Simulation summary

LaSc5O9 (Cm), -2.4% uniaxial strain along [010]
functional: r²SCAN
static dielectric constant ε_0: 21.5

Ga2AsPS6Se2 (P1, #1)
functional: r²SCAN
static dielectric constant ε_0: 8.4

Cs2BaCd2Se4 (C2/m, #12), +3.6% uniaxial strain along [100], other dimensions held
functional: r²SCAN
static dielectric constant ε_0: 10.6

K2VO2(PO4) (P2_1/c, #14)
functional: r²SCAN
static dielectric constant ε_0: 7.0

Cs2SrZn2S4 (C2/m, #12)
functional: GGA-PBEsol
static dielectric constant ε_0: 10.0

MgZr(BO3)2 (R-3, #148)
functional: r²SCAN
static dielectric constant ε_0: 12.4

CaBi2O5 (Pbca, #61)
functional: r²SCAN
static dielectric constant ε_0: 16.9

Cu2ZrSe2S (C2/m, #12)
functional: r²SCAN
static dielectric constant ε_0: 14.9

LaCuO3 (Ama2, #40)
functional: r²SCAN
static dielectric constant ε_0: 13.7

Ca2GeSe4 (Ama2)
functional: r²SCAN
static dielectric constant ε_0: 13.3

Li2Al2TeSe3 (C2, #5)
functional: GGA-PBEsol
static dielectric constant ε_0: 7.9

6H-SiC (P6_3mc, #186)
functional: r²SCAN
static dielectric constant ε_0: 9.9
expt.: static permittivity 9.7 (6H, 298 K)

Sr2CoMoO6 (C2/m, #12)
functional: r²SCAN+U and HSE06
static dielectric constant ε_0: 23.7

CaSbO2Cl (P21/m), -1% biaxial strain in the (001) plane
functional: GGA-PBEsol
static dielectric constant ε_0: 12.5

Ba3ZnSb2O9 (P6_3/mmc, #194)
functional: HSEsol
static dielectric constant ε_0: 20.4
expt.: static permittivity 13 (ceramic, at 7.7 GHz)

WO3 (Cmcm, #63)
functional: r²SCAN
static dielectric constant ε_0: 69.8
expt.: WO3 (P21/c): static permittivity 300

CaAgFeF6 (P4_2nm, #102)
functional: r²SCAN+U and HSE06
static dielectric constant ε_0: 7.0

Ba3NiTa2O9 (P-3m1, #164)
functional: GGA-PBEsol
static dielectric constant ε_0: 27.0
expt.: static permittivity 23 (ceramic, at 7 GHz)

CdIn2SiO6 (R3, #146)
functional: GGA-PBEsol
static dielectric constant ε_0: 14.7

BaMgF6 (C2/m, #12)
functional: r²SCAN and HSE06
static dielectric constant ε_0: 7.8

V2O3F (Imma)
functional: r²SCAN+U and HSE06
static dielectric constant ε_0: 15.7

LuHfSbO6 (P312)
functional: GGA-PBEsol
static dielectric constant ε_0: 16.7

TbBi2O4I (P4/mmm, #123)
functional: r²SCAN
static dielectric constant ε_0: 25.5

NiGa2S4 (P-3m1)
functional: r²SCAN+rVV10 and PBEsol+U
static dielectric constant ε_0: 9.2